DFT results

compound  space group  theory  result
Ag4Mg5Ge  P4/mmm, tetragonal  r2SCAN meta-GGA  Fermi-level DOS projected onto Ag 4d orbitals (per eV per Ag atom) 0.025; Fermi-level DOS projected onto Ge 4s orbitals (per eV per Ge atom) 0.052; Fermi-level DOS projected onto Ge 4p orbitals (per eV per Ge atom) 0.42
CaAg2Cs3Cl9  P-3m1, trigonal  r2SCAN+rVV10  Fermi-level DOS projected onto Ag 4d orbitals (per eV per Ag atom) 0.82; Fermi-level DOS projected onto Ca 3d orbitals (per eV per Ca atom) 0.072; Fermi-level DOS projected onto Cl 3p orbitals (per eV per Cl atom) 0.32
Al3GaSr3  C2/m, monoclinic  r2SCAN meta-GGA  Fermi-level DOS projected onto Sr 4d orbitals (per eV per Sr atom) 0.37; Fermi-level DOS projected onto Ga 4s orbitals (per eV per Ga atom) 0.007; Fermi-level DOS projected onto Ga 4p orbitals (per eV per Ga atom) 0.21; Fermi-level DOS projected onto Al 3p orbitals (per eV per Al atom) 0.43
Mg4TaPd5  P4/mmm  r2SCAN meta-GGA  Fermi-level DOS projected onto Ta 5d orbitals (per eV per Ta atom) 1.22; Fermi-level DOS projected onto Pd 4d orbitals (per eV per Pd atom) 0.14
MnSmB4  Pbam, orthorhombic  r2SCAN meta-GGA  Fermi-level DOS projected onto Sm 5d orbitals (per eV per Sm atom) 0.22; Fermi-level DOS projected onto Mn 3d orbitals (per eV per Mn atom) 0.78; Fermi-level DOS projected onto B 2p orbitals (per eV per B atom) 0.12
ScCu2Ga3  Immm  r2SCAN meta-GGA  Fermi-level DOS projected onto Sc 3d orbitals (per eV per Sc atom) 0.73; Fermi-level DOS projected onto Cu 3d orbitals (per eV per Cu atom) 0.085; Fermi-level DOS projected onto Ga 4s orbitals (per eV per Ga atom) 0.036; Fermi-level DOS projected onto Ga 4p orbitals (per eV per Ga atom) 0.25
Sn2NpS4  Cmmm, orthorhombic  r2SCAN+rVV10  Fermi-level DOS projected onto Np 6d orbitals (per eV per Np atom) 0.018; Fermi-level DOS projected onto Np 5f orbitals (per eV per Np atom) 0.44; Fermi-level DOS projected onto Sn 5s orbitals (per eV per Sn atom) 0.006; Fermi-level DOS projected onto Sn 5p orbitals (per eV per Sn atom) 0.015; Fermi-level DOS projected onto S 3p orbitals (per eV per S atom) 0.010
Sc3HfZn2  P4/mmm  r2SCAN meta-GGA  Fermi-level DOS projected onto Sc 3d orbitals (per eV per Sc atom) 0.95; Fermi-level DOS projected onto Hf 5d orbitals (per eV per Hf atom) 1.18; Fermi-level DOS projected onto Zn 3d orbitals (per eV per Zn atom) 0.014
AgLaAs  P63/mmc, hexagonal  r2SCAN meta-GGA  Fermi-level DOS projected onto La 5d orbitals (per eV per La atom) 1.83; Fermi-level DOS projected onto La 4f orbitals (per eV per La atom) 0.13; Fermi-level DOS projected onto Ag 4d orbitals (per eV per Ag atom) 0.070; Fermi-level DOS projected onto As 4s orbitals (per eV per As atom) 0.008; Fermi-level DOS projected onto As 4p orbitals (per eV per As atom) 0.12
Ni4PdPt5  Pmmm  r2SCAN meta-GGA  Fermi-level DOS projected onto Ni 3d orbitals (per eV per Ni atom) 1.15; Fermi-level DOS projected onto Pd 4d orbitals (per eV per Pd atom) 0.67; Fermi-level DOS projected onto Pt 5d orbitals (per eV per Pt atom) 0.56
La2AsBr2  P-3m1  r2SCAN+rVV10  Fermi-level DOS projected onto La 5d orbitals (per eV per La atom) 0.66; Fermi-level DOS projected onto La 4f orbitals (per eV per La atom) 0.099; Fermi-level DOS projected onto As 4s orbitals (per eV per As atom) 0.00; Fermi-level DOS projected onto As 4p orbitals (per eV per As atom) 0.045; Fermi-level DOS projected onto Br 4p orbitals (per eV per Br atom) 0.039
RhLa2Si2  C2/m, monoclinic  r2SCAN meta-GGA  Fermi-level DOS projected onto La 5d orbitals (per eV per La atom) 0.84; Fermi-level DOS projected onto La 4f orbitals (per eV per La atom) 0.096; Fermi-level DOS projected onto Rh 4d orbitals (per eV per Rh atom) 0.61; Fermi-level DOS projected onto Si 3p orbitals (per eV per Si atom) 0.55
Al14ZnAg  Amm2, orthorhombic  r2SCAN meta-GGA  Fermi-level DOS projected onto Ag 4d orbitals (per eV per Ag atom) 0.083; Fermi-level DOS projected onto Zn 3d orbitals (per eV per Zn atom) 0.016; Fermi-level DOS projected onto Al 3p orbitals (per eV per Al atom) 0.23
PtIrCa4  C2/c, monoclinic  r2SCAN meta-GGA  Fermi-level DOS projected onto Ca 3d orbitals (per eV per Ca atom) 0.29; Fermi-level DOS projected onto Ir 5d orbitals (per eV per Ir atom) 0.21; Fermi-level DOS projected onto Pt 5d orbitals (per eV per Pt atom) 0.075
Fe7Y4Ge6  Im-3m, cubic  r2SCAN meta-GGA  Fermi-level DOS projected onto Y 4d orbitals (per eV per Y atom) 0.54; Fermi-level DOS projected onto Fe 3d orbitals (per eV per Fe atom) 0.69; Fermi-level DOS projected onto Ge 4s orbitals (per eV per Ge atom) 0.015; Fermi-level DOS projected onto Ge 4p orbitals (per eV per Ge atom) 0.28
Sn2Pd2Mg  Pmmn, orthorhombic  r2SCAN meta-GGA  Fermi-level DOS projected onto Pd 4d orbitals (per eV per Pd atom) 0.17; Fermi-level DOS projected onto Sn 5s orbitals (per eV per Sn atom) 0.060; Fermi-level DOS projected onto Sn 5p orbitals (per eV per Sn atom) 0.38